How well do first-principles methods describe rock-salt CaSe?

Entropy at 300 K. Calculations give 71.92 J/(K mol CaSe) with PBE, 67.72 J/(K mol CaSe) with LDA, 69.68 J/(K mol CaSe) with PBEsol, 70.66 J/(K mol CaSe) with PET-OMAD-S (machine-learned potential) and 68.96 J/(K mol CaSe) with r²SCAN. In the lab it is 67 J/(mol K) (standard entropy, B1, 298.15 K) and 69.9 J/(mol K) (standard entropy, B1, 298 K).

Melting point. Calculations give 2503 K with r²SCAN. In the lab it is 1400 °C, or 1673 K.